{"formula": "BiI", "sg": "F-43m", "xc": "r²SCAN+D3(BJ)", "volume of the unit cell [Å³]": 413.7, "number of formula units Z": 4, "volume per atom [Å³]": 51.71}
{"formula": "beta-cristobalite SiO2", "sg": "I-42d", "xc": "non-SCC DFTB (tight binding)", "volume of the unit cell (12 atoms) [Å³]": 169.0}
{"formula": "CrB-type YGe", "sg": "Cmcm", "xc": "PET-MAD-S 1.6 (machine-learned potential)", "volume of the unit cell [Å³]": 182.9, "number of formula units Z": 4}
{"formula": "Lu2 Ni1 Zn1", "sg": "Amm2", "xc": "HSE06", "volume of the unit cell (8 atoms) [Å³]": 164.9}
{"formula": "Al4 As1 P3", "sg": "R3m", "xc": "GFN1-xTB (tight binding)", "volume of the unit cell (hexagonal axes) [Å³]": 515.2, "number of formula units Z": 3}
{"formula": "Ba6Sn7S20", "sg": "C2/c", "xc": "r²SCAN+rVV10", "volume of the unit cell (Z = 4) [Å³]": 3614}
{"formula": "Ni6 Sc1 Zn1", "sg": "P6̄m2", "xc": "SevenNet-l3i5 (machine-learned potential)", "volume of the unit cell (8 atoms) [Å³]": 96.06, "volume per atom [Å³]": 12.01}
{"formula": "N4 Ti2 V1 Zr1", "sg": "P2/m", "xc": "PBEsol", "volume of the unit cell [Å³]": 78.29, "number of formula units Z": 1}
{"formula": "Mo1 Ta1 W2", "sg": "P4mm", "xc": "SevenNet-0 (machine-learned potential)", "volume of the unit cell (Z = 1) [Å³]": 66.40, "volume per atom [Å³]": 16.60}
{"formula": "C2 Nb4 P1 S1", "sg": "P6̄m2", "xc": "PBE", "volume of the unit cell [Å³]": 109.9, "number of atoms in the cell": 8}
{"formula": "Cd3 Mg4 S1 Se6", "sg": "Cm", "xc": "PET-MAD-S 1.6 (machine-learned potential)", "volume of the unit cell (28 atoms) [Å³]": 750.4}
{"formula": "BPH6", "sg": "Pmn21", "xc": "r²SCAN+rVV10", "volume of the unit cell [Å³]": 163.4, "number of formula units Z": 2, "volume per atom [Å³]": 10.21}
{"formula": "Mg2Al3VS8", "sg": "R-3m", "xc": "r2SCAN", "volume of the unit cell (hexagonal axes) [Å³]": 797.6, "number of atoms in the cell": 42, "volume per atom [Å³]": 18.99}
{"formula": "Mo1 Sn1 Ti2", "sg": "Ama2", "xc": "r2SCAN", "volume of the unit cell [Å³]": 275.2, "number of formula units Z": 4}
{"formula": "K2 O2 Pd1", "sg": "Immm", "xc": "PBEsol+U", "volume of the unit cell (10 atoms) [Å³]": 168.3}
{"formula": "Au2 In1 Sn1", "sg": "Cm", "xc": "r2SCAN", "volume of the unit cell (Z = 8) [Å³]": 739.5, "volume per atom [Å³]": 23.11}
{"formula": "Ag3 Cl8 Na3 Zn1", "sg": "R3̄m", "xc": "r2SCAN", "volume of the unit cell (hexagonal axes, 45 atoms) [Å³]": 1021}
{"formula": "Cs1 F6 Ta1", "sg": "R3̄m", "xc": "r2SCAN", "volume of the unit cell (hexagonal axes, Z = 3) [Å³]": 456.2}
{"formula": "BaSrPBr", "sg": "R3m", "xc": "r2SCAN", "volume of the unit cell (hexagonal axes, 12 atoms) [Å³]": 416.6}
{"formula": "Hf1 O4 Sn1", "sg": "I4₁/amd", "xc": "PBEsol", "volume of the unit cell [Å³]": 310.3, "number of atoms in the cell": 24}
{"formula": "Ag1 Al6 Cu2 Ni1", "sg": "P3m1", "xc": "r2SCAN", "volume of the unit cell [Å³]": 149.7, "number of formula units Z": 1}
{"formula": "Ir1 Sn1", "sg": "R3̄m", "xc": "PBEsol", "volume of the unit cell (hexagonal axes) [Å³]": 105.3, "number of formula units Z": 3}
{"formula": "Cd1 I6 Pb2", "sg": "P3m1", "xc": "LDA", "volume of the unit cell (Z = 1) [Å³]": 335.3, "volume per atom [Å³]": 37.26}
{"formula": "Cr2 Cu1 F7", "sg": "C2/c", "xc": "PBE+U", "volume of the unit cell [Å³]": 563.2, "number of atoms in the cell": 40}